Pt2Au (space group Fd-3m, No. 227) was studied in PET-OMat-S (machine-learned potential), where its cell volume (Z = 8) equals 418.4 Å³.
Within optB88-vdW, SiC (silicon carbide) (space group Imm2, No. 44) is found to have a cell volume (Z = 6) of 131.1 Å³.
Within DFT-PBE, KNbSe3 (space group R3m) is found to have a cell volume (hexagonal axes, Z = 3) of 419.9 Å³.
Within rev-vdW-DF2, GeF2O3S2 (space group P3121, No. 152) is found to have a cell volume (24 atoms) of 432.3 Å³.